## NiTe2 (Pa-3)
r2SCAN meta-GGA results
volume of the unit cell: 261.8 Å³
number of atoms in the cell: 12

## SrMn2Ge (P4/nmm)
r2SCAN meta-GGA results
volume of the unit cell: 1747 Å³
number of formula units Z: 20
volume per atom: 21.84 Å³

## Tl2TiF6 (P-3m1)
DFT-LDA results
volume of the unit cell (Z = 1): 131.5 Å³

## LuAg (Pm-3m)
MACE-MPA-0 (machine-learned potential) results
volume of the unit cell (2 atoms): 45.43 Å³
volume per atom: 22.71 Å³

## Sc3MoN5 (C2/m)
r2SCAN meta-GGA results
volume of the unit cell (Z = 16): 1773 Å³

## Cs2AgPbBr5Cl (I4mm)
SevenNet-0 (machine-learned potential) results
volume of the unit cell: 741.7 Å³
number of formula units Z: 2

## Mg2Ga2O3 (C2/m)
r2SCAN meta-GGA results
volume of the unit cell: 1304 Å³
number of formula units Z: 16

## AlGe (P-1)
r2SCAN meta-GGA results
volume of the unit cell: 84.68 Å³
number of atoms in the cell: 4

## BaLaNb2O6 (Cmmm)
r2SCAN meta-GGA results
volume of the unit cell: 271.8 Å³
number of atoms in the cell: 20

## Ta4NiGa (I422)
r2SCAN meta-GGA results
volume of the unit cell (Z = 2): 193.6 Å³
volume per atom: 16.13 Å³

## Ba8Pt3P3 (R3)
r2SCAN meta-GGA results
volume of the unit cell (hexagonal axes, 42 atoms): 1377 Å³
volume per atom: 32.78 Å³

## K2PdH2 (I4/mmm)
MACE-MPA-0 (machine-learned potential) results
volume of the unit cell: 214.2 Å³
number of atoms in the cell: 10

## Zn2CdHgSe4 (I-42m)
PET-OMat-S (machine-learned potential) results
volume of the unit cell: 429.1 Å³
number of formula units Z: 2

## KEu(SO4)2·H2O (P21/c)
r2SCAN meta-GGA results
volume of the unit cell: 763.8 Å³
number of formula units Z: 4
volume per atom: 12.73 Å³

## Pb4SiGe3 (R3m)
MS1 results
volume of the unit cell (hexagonal axes): 717.6 Å³
number of formula units Z: 3
volume per atom: 29.90 Å³

## Ca2BiFeO6 (C2/m)
r²SCAN+U results
volume of the unit cell: 250.2 Å³
number of formula units Z: 2

## RbNaFe2O4 (Ama2)
DFT (PBE) results
volume of the unit cell: 517.1 Å³
number of formula units Z: 4
volume per atom: 16.16 Å³

## Nb3Ru2Mo (Amm2)
r2SCAN meta-GGA results
volume of the unit cell (12 atoms): 192.9 Å³

## GaAl2P2N (I-4m2)
PET-OMat-S+D3(BJ) (machine-learned potential) results
volume of the unit cell: 195.0 Å³
number of formula units Z: 2
volume per atom: 16.25 Å³

## BaIr (R-3m)
r2SCAN meta-GGA results
volume of the unit cell (hexagonal axes): 453.6 Å³
number of formula units Z: 6

## Sc3IrZn2 (I4/mmm)
r2SCAN meta-GGA results
volume of the unit cell (Z = 4): 425.9 Å³

## Al3Ir (P63/mmc)
DFT (PBE) results
volume of the unit cell (8 atoms): 116.8 Å³
volume per atom: 14.60 Å³

## PtPbBiO6 (P312)
BLYP results
volume of the unit cell (9 atoms): 142.3 Å³

## HfMoO5 (I4mm)
DFT (PBE) results
volume of the unit cell: 268.4 Å³
number of formula units Z: 2

## Hf2ZrS2Se4 (C2/m)
HSE06+D3(BJ) results
volume of the unit cell: 413.3 Å³
number of atoms in the cell: 18
volume per atom: 22.96 Å³

## α-TiCl3
r²SCAN+rVV10 results
volume of the unit cell (hexagonal axes, 24 atoms): 538.1 Å³

## NaIn2Se2 (R-3m)
r²SCAN+rVV10 results
volume of the unit cell (hexagonal axes): 374.5 Å³
number of formula units Z: 3

## Nb3Ru (Fm-3m)
DFT (PBEsol) results
volume of the unit cell (Z = 4): 260.1 Å³

## Cs2NaI3 (P-3m1)
LAK results
volume of the unit cell: 296.6 Å³
number of atoms in the cell: 6

## GaPaCl6 (R3)
r2SCAN meta-GGA results
volume of the unit cell (hexagonal axes): 821.3 Å³
number of formula units Z: 3
volume per atom: 34.22 Å³

## Sr3Ca2ZnN3Cl3 (Cm)
PET-MAD-S 1.6+D3(BJ) (machine-learned potential) results
volume of the unit cell (24 atoms): 478.8 Å³
volume per atom: 19.95 Å³

## Cu6GaGe (P4/mmm)
r2SCAN meta-GGA results
volume of the unit cell (Z = 1): 98.00 Å³
volume per atom: 12.25 Å³